Q: What does r2SCAN+rVV10 give for a (101)-oriented surface of La$_{2}$BiN (P4/nmm) (top layer La, then N)?
A: The vertical relaxation of surface lanthanum (negative towards the centre of the slab) is -0.39 Å.

Q: What does r2SCAN give for a (101)-oriented surface of CaMgAu (Pnma) (top layer CaAu, then Ca)?
A: The vertical relaxation of surface calcium (negative towards the centre of the slab) is -0.01 Å and the vertical relaxation of surface gold (negative towards the centre of the slab) is -0.27 Å.

Task: estimate the r2SCAN+rVV10 result for a (201)-oriented surface of Sb$_{2}$Se$_{3}$ (C2/m) (top layer Se, then Se and Sb).
Answer: vertical relaxation of surface selenium (negative towards the centre of the slab) -0.02 Å

Task: estimate the r2SCAN result for the (001) surface of Mn2Au (I4/mmm) (ending in half a plane of Au over Mn).
Answer: vertical relaxation of surface gold (negative towards the centre of the slab) -0.19 Å

Task: estimate the r2SCAN result for a (101) slab of CeCo2Si2 (I4/mmm) (Si-terminated, with Co beneath).
Answer: vertical relaxation of surface silicon (negative towards the centre of the slab) -0.02 Å

Task: estimate the r2SCAN+rVV10 result for a (100)-oriented surface of CsI$_{4}$ (P2$_{1}$/c) (top layer half a layer of I, then half a layer of I and I).
Answer: vertical relaxation of surface iodine (negative towards the centre of the slab) -0.02 Å

Task: estimate the r2SCAN result for a (10$\bar{1}$2)-oriented surface of Y$_{3}$P$_{2}$Se (P$\bar{3}$m1) (top layer Y, then YP$_{2}$Se).
Answer: vertical relaxation of surface yttrium (negative towards the centre of the slab) -0.21 Å

Task: estimate the r2SCAN result for the (101) surface of Zr8Si (I4/mmm) (ending in half a plane of Zr2Si over 3 Zr).
Answer: vertical relaxation of surface zirconium (negative towards the centre of the slab) -0.20 Å and vertical relaxation of surface silicon (negative towards the centre of the slab) -0.33 Å